First-principles data

crystal & symmetry & theory & result \\
\hline
V₂O & #164 & LAK & volume of the unit cell 32.45 Å³; number of formula units Z 1 \\
GeTiCSn & #25 & PET-OMat-S (machine-learned potential) & cell volume 79.15 Å³; number of formula units Z 1 \\
Mg₂CdZnO₄ & #156 & DFT (PBEsol) & volume of the conventional unit cell (8 atoms) 103.3 Å³ \\
BaPt3Zn2 & P6/mmm & DFT (r2SCAN) & unit-cell volume (6 atoms) 112.9 Å³ \\